{"formula": "manganese tantalum oxide (MnTaO4)", "sg": "P21/c, #14", "xc": "harmonic phonons (r2SCAN, with PBEsol+U's Born charges)", "r2SCAN wavenumber of the lowest Γ-point optical phonon (negative when imaginary) [1/cm]": 44, "largest vibrational wavenumber at the Brillouin-zone centre (r2SCAN, LO shift omitted) [1/cm]": 861, "ω_min at cell-doubling q-points (r2SCAN, negative if imaginary) [1/cm]": -10, "r2SCAN imaginary soft-mode frequency (most negative value, 0 if none) [1/cm]": -10, "highest phonon frequency calculated with r2SCAN [1/cm]": 867}
{"formula": "zinc nickel titanium oxide (Zn2NiTi3O9)", "sg": "P-3, #147", "xc": "harmonic phonons (r2SCAN, with PBEsol+U's Born charges)", "r2SCAN wavenumber of the lowest Γ-point optical phonon (negative when imaginary) [1/cm]": 70, "largest vibrational wavenumber at the Brillouin-zone centre (r2SCAN, LO shift omitted) [1/cm]": 761, "ω_min at cell-doubling q-points (r2SCAN, negative if imaginary) [1/cm]": 35, "r2SCAN imaginary soft-mode frequency (most negative value, 0 if none) [1/cm]": 0, "highest phonon frequency calculated with r2SCAN [1/cm]": 762, "average phonon frequency ⟨ω⟩ calculated with r2SCAN [1/cm]": 366}
{"formula": "zirconium titanium germanide (ZrTi2Ge)", "sg": "Cmcm, #63", "xc": "r2SCAN, harmonic", "r2SCAN wavenumber of the lowest Γ-point optical phonon (negative when imaginary) [1/cm]": 100, "largest vibrational wavenumber at the Brillouin-zone centre (r2SCAN, LO shift omitted) [1/cm]": 290, "ω_min at cell-doubling q-points (r2SCAN, negative if imaginary) [1/cm]": 60, "r2SCAN imaginary soft-mode frequency (most negative value, 0 if none) [1/cm]": 0, "highest phonon frequency calculated with r2SCAN [1/cm]": 291, "average phonon frequency ⟨ω⟩ calculated with r2SCAN [1/cm]": 189}